Q: What does HSE06 hybrid DFT give for TiZnB (P-3m1) (remark: doubtful: it includes the strain energy of another functional's geometry)?
A: The E_form is -0.61 eV/atom.

Q: What does r2SCAN meta-GGA give for orthorhombic Pd5Hf (#65)?
A: The E_form is -0.65 eV/atom.

Q: What does r2SCAN+U give for tetragonal TaMnBa2O6 (#139)?
A: The E_form is -3.08 eV/atom.

Q: What does r2SCAN meta-GGA give for monoclinic HfEr2Na2S6 (#12)?
A: The E_form is -2.05 eV/atom.

Q: What does r2SCAN+rVV10 give for monoclinic AgCuC8N6 (#8) (remark: doubtful: it includes the strain energy of another functional's geometry)?
A: The E_form is 0.41 eV/atom.

Q: What does DFT (PBEsol) give for hexagonal AlNb3N2 (#194)?
A: The E_form is -0.91 eV/atom.

Q: What does r2SCAN+rVV10 give for monoclinic CoTeBr (#11)?
A: The E_form is -0.43 eV/atom.

Q: What does r2SCAN meta-GGA give for tetragonal Zn5CuIr2 (#139) (remark: doubtful: it includes the strain energy of another functional's geometry)?
A: The E_form is -0.22 eV/atom.

Q: What does HSE06+D3 give for spinel mercury chromium sulfide (remark: D3 may have made this false)?
A: The E_form is -0.98 eV/atom.

Q: What does r2SCAN+rVV10 give for monoclinic BaBSe3 (#12)?
A: The E_form is -1.01 eV/atom.

Task: estimate the DFT (PBEsol) result for AgZrRuRh (F-43m).
Answer: E_form -0.14 eV/atom

Task: estimate the r2SCAN+SOC result for TlTeS (P1).
Answer: E_form -0.19 eV/atom